{"compound": "dizinc titanate", "space_group": "#74", "method": "PBEsol+U", "volume of the conventional unit cell (28 atoms) [Å³]": 304.1}
{"compound": "gamma-magnesium orthogermanate", "method": "rigid-ion Morse (force field)", "volume of the conventional unit cell [Å³]": 580.6, "number of formula units Z": 8}
{"compound": "VFeSb (vanadium iron antimonide)", "space_group": "#194", "method": "HSE06", "remark": "doubtful", "volume of the conventional unit cell (Z = 2) [Å³]": 95.43, "volume per atom [Å³]": 15.91}
{"compound": "Cs3InCl6", "space_group": "R-3", "method": "vdW-DF3-opt1", "volume of the conventional unit cell (hexagonal axes) [Å³]": 1042, "number of formula units Z": 3, "volume per atom [Å³]": 34.72}
{"compound": "K2ThCl6 (potassium thorium chloride)", "space_group": "#189", "method": "PBEsol", "volume of the conventional unit cell [Å³]": 233.0, "number of formula units Z": 1, "volume per atom [Å³]": 25.89}
{"compound": "LaNbGe", "space_group": "P4/nmm", "method": "HSE06", "volume of the conventional unit cell [Å³]": 141.2, "number of formula units Z": 2}
{"compound": "ordered Sn0.375Si0.625", "space_group": "#160", "method": "PBE", "volume of the conventional unit cell (hexagonal axes) [Å³]": 623.5, "number of atoms in the cell": 24}
{"compound": "rock-salt zirconium(IV) carbide", "method": "PBE", "volume of the conventional unit cell [Å³]": 104.7, "number of atoms in the cell": 8}
{"compound": "KLi2IrH6", "space_group": "P-3m1", "method": "HSE06", "volume of the conventional unit cell [Å³]": 133.9, "number of formula units Z": 1, "volume per atom [Å³]": 13.39}
{"compound": "zinc metatitanate", "space_group": "#33", "method": "PBE", "volume of the conventional unit cell (Z = 4) [Å³]": 208.7}
{"compound": "SrCd2Sb2 (strontium cadmium antimonide)", "space_group": "#164", "method": "PBEsol", "volume of the conventional unit cell [Å³]": 148.4, "number of atoms in the cell": 5}
{"compound": "CdPbSSe", "space_group": "#156", "method": "r²SCAN", "volume of the conventional unit cell (12 atoms) [Å³]": 377.5}